With r2SCAN with HSE06 band edges, we obtain for a C substitutional on O (C_O) in benitoite-type BaO9Si4 (6k site at (0.4, 0.26, 0.25), growth conditions most favorable to the defect) (remark: further charges may be stable) a formation energy in the +1 charge state with the Fermi level at the valence band maximum of 3.25 eV, a formation energy in the 0 charge state with the Fermi level at the valence band maximum of 4.20 eV and a formation energy in the -1 charge state with the Fermi level at the valence band maximum of 7.20 eV.

With r2SCAN+rVV10 with HSE06 band edges, we obtain for a S substitutional on O (S_O) in I2OTa (space group C2/m, no. 12) (atomic chemical potentials pinned by the products of host decomposition) a formation energy in the 0 charge state with the Fermi level at the valence band maximum of 2.22 eV, a formation energy in the -1 charge state with the Fermi level at the valence band maximum of 3.81 eV and a formation energy in the -2 charge state with the Fermi level at the valence band maximum of 5.99 eV.

With r2SCAN+rVV10 with HSE06 band edges, we obtain for Al on Zn's site in MgZnSe2 (space group Cm) (site 2a at 0.75 0 0.25, in the growth that favours it most) a formation energy in the +1 charge state with the Fermi level at the valence band maximum of -1.86 eV, a formation energy in the 0 charge state with the Fermi level at the valence band maximum of 1.09 eV and a formation energy in the -1 charge state with the Fermi level at the valence band maximum of 4.47 eV.

Calculations on a N substitutional on O (N_O) in BaO7S2 (space group P-1, no. 2) (2i site, fractional coordinates 0.17, 0.52, 0.83, growth regime where this defect forms most readily) with r2SCAN with HSE06 band edges yield a formation energy in the +1 charge state with the Fermi level at the valence band maximum of 2.79 eV, a formation energy in the 0 charge state with the Fermi level at the valence band maximum of 3.22 eV and a formation energy in the -1 charge state with the Fermi level at the valence band maximum of 5.73 eV.

With r2SCAN with HSE06 band edges, we obtain for a Se vacancy defect (Vac_Se) in AsCuGa2Se2 (space group I-4m2, no. 119) (Δμ at the growth limit of lowest defect ΔHf) (remark: further charges may be stable) a formation energy in the -2 charge state with the Fermi level at the valence band maximum of 3.67 eV.

Calculations on a Ge vacancy defect (Vac_Ge) in ordered Sn0.75Ge0.25O2 (space group Immm, no. 71) (Δμ at the growth limit of lowest defect ΔHf) with r2SCAN with HSE06 band edges (remark: further charges may be stable) yield a formation energy in the +3 charge state with the Fermi level at the valence band maximum of 7.58 eV, a formation energy in the +2 charge state with the Fermi level at the valence band maximum of 6.82 eV, a formation energy in the +1 charge state with the Fermi level at the valence band maximum of 7.36 eV, a formation energy in the 0 charge state with the Fermi level at the valence band maximum of 8.61 eV and a formation energy in the -1 charge state with the Fermi level at the valence band maximum of 10.63 eV.

Calculations on Mg vacancy in MgAl2SiN4 (space group I-42m) (in the growth that favours it most) with r2SCAN with HSE06 band edges (remark: further charges may be stable) yield a formation energy in the -1 charge state with the Fermi level at the valence band maximum of 6.48 eV and a formation energy in the -2 charge state with the Fermi level at the valence band maximum of 9.03 eV.

Calculations on a Ni substitutional on Nb (Ni_Nb) in Ag3NbS4 (space group P-43m, no. 215) (Δμ at the growth limit of lowest defect ΔHf) with r2SCAN+rVV10 with HSE06 band edges (remark: further charges may be stable) yield a formation energy in the +1 charge state with the Fermi level at the valence band maximum of 2.45 eV, a formation energy in the 0 charge state with the Fermi level at the valence band maximum of 2.63 eV, a formation energy in the -1 charge state with the Fermi level at the valence band maximum of 3.65 eV, a formation energy in the -2 charge state with the Fermi level at the valence band maximum of 5.56 eV and a formation energy in the -3 charge state with the Fermi level at the valence band maximum of 8.17 eV.

Calculations on an O vacancy defect (Vac_O) in grossite Al4CaO7 (Wyck. 4e, frac. coords 0 0.47 0.25, defect's lowest-energy growth limit) with r2SCAN with HSE06 band edges (remark: further charges may be stable) yield a formation energy in the +2 charge state with the Fermi level at the valence band maximum of -5.54 eV, a formation energy in the +1 charge state with the Fermi level at the valence band maximum of -1.87 eV and a formation energy in the 0 charge state with the Fermi level at the valence band maximum of 1.06 eV.

With r2SCAN with HSE06 band edges, we obtain for the Ti self-interstitial (Ti_i) in O4TiZn2 (space group P4_322, no. 95) (Δμ at the growth limit of lowest defect ΔHf) (remark: further charges may be stable) a formation energy in the +4 charge state with the Fermi level at the valence band maximum of -8.70 eV and a formation energy in the +3 charge state with the Fermi level at the valence band maximum of -5.72 eV.

Calculations on N on O's site in Cs2O2 (space group Immm) (in the growth that favours it most) with r2SCAN+rVV10 with HSE06 band edges yield a formation energy in the +1 charge state with the Fermi level at the valence band maximum of 0.60 eV, a formation energy in the 0 charge state with the Fermi level at the valence band maximum of 1.33 eV and a formation energy in the -1 charge state with the Fermi level at the valence band maximum of 4.09 eV.

With r2SCAN with HSE06 band edges, we obtain for a Ge vacancy defect (Vac_Ge) in GeO5Pb3 (space group P2_1, no. 4) (Δμ at the growth limit of lowest defect ΔHf) a formation energy in the +4 charge state with the Fermi level at the valence band maximum of 2.50 eV, a formation energy in the +3 charge state with the Fermi level at the valence band maximum of 2.05 eV, a formation energy in the +2 charge state with the Fermi level at the valence band maximum of 2.81 eV, a formation energy in the +1 charge state with the Fermi level at the valence band maximum of 3.75 eV, a formation energy in the -1 charge state with the Fermi level at the valence band maximum of 5.19 eV and a formation energy in the -2 charge state with the Fermi level at the valence band maximum of 6.54 eV.